Computed values

Crystal; Space group; Method; Electric field gradient Vzz at Pd [×10²¹ V/m²]; Quadrupole asymmetry parameter for palladium; Pd quadrupolar coupling constant CQ (absolute value) [MHz]; Maximum palladium nuclear quadrupole resonance (NQR) frequency [MHz]
trigonal Mg₆Pd₂Au; P3̄m1, no. 164; r2SCAN meta-GGA; -1.46; 0.00; 23.4; 7.01